Calculated properties

[MACE-MPA-0 (machine-learned potential)] MnGeO₃ (C2/c, monoclinic) (remark: not the ground state): unit-cell volume (40 atoms) = 500.0 Å³
[DFT-PBEsol] BaSr₂PdO₅ (Immm, orthorhombic): unit-cell volume (18 atoms) = 269.8 Å³
[r²SCAN+rVV10] (CH₆N₃)(N₃O₄) (P1̄, triclinic): unit-cell volume = 605.2 Å³, number of atoms in the cell = 68
[MACE-MPA-0 (machine-learned potential)] NbNi₃ (Fmmm, orthorhombic): unit-cell volume (16 atoms) = 201.0 Å³
[DFT-PBEsol] GaAl2Ge (R3m): unit-cell volume (hexagonal axes, 12 atoms) = 224.5 Å³
[MACE-MPA-0 (machine-learned potential)] TiAgCoAl (P4mm, tetragonal): unit-cell volume (4 atoms) = 58.49 Å³
[DFT-PBEsol] Cs₂SnBr₅Cl (I4mm, tetragonal): unit-cell volume = 620.2 Å³, number of formula units Z = 2
[DFT-PBEsol] PbTiAlSnO₆ (Pm, monoclinic): unit-cell volume (10 atoms) = 121.8 Å³, volume per atom = 12.18 Å³
[DFT-PBE] Li₂NbPO₆ (R3, rhombohedral): unit-cell volume (hexagonal axes, Z = 3) = 295.5 Å³, volume per atom = 9.849 Å³
[r²SCAN+rVV10] PbGaF7 (P21): unit-cell volume = 221.2 Å³, number of atoms in the cell = 18
[CHGNet 0.3.0+D3(BJ) (machine-learned potential)] scheelite-type LuVO₄ (I4₁/a, tetragonal): unit-cell volume = 273.5 Å³, number of formula units Z = 4
[r²SCAN+rVV10] Ni₇Cu (Fm3̄m, cubic): unit-cell volume = 335.7 Å³, number of formula units Z = 4